tetragonal AgRbSe in P4/nmm, No. 129 by PBEsol -> volume of the unit cell (6 atoms) 162.5 Å³
rock-salt HfN in Fm-3m by PET-OMAD-S (machine-learned potential) -> unit-cell volume 90.94 Å³, number of atoms in the cell 8